Computed values

r2SCAN+U, harmonic, at constant volume run on lanthanum copper oxide (LaCuO3) in #62 finished: harmonic heat capacity at 298 K by r2SCAN+U = 101.0 J/(mol K)
r²SCAN run on protactinium iridium silicide (PaIrSi2) in #63 finished: energy above hull = 0.0 meV/atom, cohesive energy = 6.61 eV/atom, states at Fermi level = 0.68 per eV per atom, unenhanced Sommerfeld coefficient = 6.40 mJ/(mol K²), density = 11.27 g/cm³, formation energy with spin-orbit coupling = -0.920 eV/atom
r²SCAN run on La2CuAs3O in #62 finished: energy above hull = 0.0 meV/atom, cohesive energy = 4.97 eV/atom, states at Fermi level = 0.10 per eV per atom, unenhanced Sommerfeld coefficient = 1.68 mJ/(mol K²), density = 6.48 g/cm³
r²SCAN run on intermetallic Mg5AgIn8 in #82 finished: energy above hull = 75 meV/atom, cohesive energy = 2.23 eV/atom, states at Fermi level = 0.34 per eV per atom, unenhanced Sommerfeld coefficient = 11.3 mJ/(mol K²), density = 5.68 g/cm³